Q: What does r2SCAN meta-GGA give for TbCd₂ (space group No. 191)?
A: The elastic constant C11 is 134 GPa, the elastic constant C12 is 41.5 GPa, the elastic constant C13 is 38.7 GPa, the elastic constant C33 is 74.4 GPa and the elastic constant C44 is 30.2 GPa.

Q: What does r²SCAN+rVV10 give for AgAuS₂ (space group No. 12)?
A: The elastic constant C46 is 4.7 GPa.

Task: estimate the r2SCAN meta-GGA result for Ba3Al2Ge2 (space group Immm).
Answer: elastic constant C11 88.9 GPa, elastic constant C12 14.0 GPa, elastic constant C13 17.7 GPa, elastic constant C22 66.7 GPa, elastic constant C23 23.3 GPa and elastic constant C33 61.5 GPa

Q: What does r2SCAN meta-GGA give for La₅Sn₄ (space group No. 62)?
A: The elastic constant C11 is 90.2 GPa, the elastic constant C12 is 21.3 GPa, the elastic constant C13 is 31.7 GPa, the elastic constant C22 is 88.6 GPa, the elastic constant C23 is 27.6 GPa and the elastic constant C33 is 96.5 GPa.

Task: estimate the r2SCAN meta-GGA result for GdCrOSe₂ (space group No. 12).
Answer: elastic constant C11 167 GPa, elastic constant C12 73.2 GPa, elastic constant C13 53.9 GPa, elastic constant C22 178 GPa, elastic constant C23 63.7 GPa and elastic constant C33 180 GPa

Q: What does r2SCAN meta-GGA give for Ti₆ON (space group No. 163)?
A: The elastic constant C11 is 247 GPa, the elastic constant C12 is 135 GPa, the elastic constant C13 is 110 GPa, the elastic constant C33 is 289 GPa, the elastic constant C44 is 96.6 GPa and the elastic constant C15 is -2.8 GPa.

Task: estimate the r2SCAN meta-GGA result for FePd₈Cu₂ (space group No. 12).
Answer: elastic constant C11 270 GPa, elastic constant C12 161 GPa, elastic constant C13 109 GPa, elastic constant C22 222 GPa, elastic constant C23 156 GPa and elastic constant C33 279 GPa

Task: estimate the r²SCAN+rVV10 result for Cu₃(TeO₃)₂Br₂ (space group No. 12).
Answer: elastic constant C11 80.9 GPa, elastic constant C12 26.0 GPa, elastic constant C13 23.5 GPa, elastic constant C22 195 GPa, elastic constant C23 11.4 GPa and elastic constant C33 30.7 GPa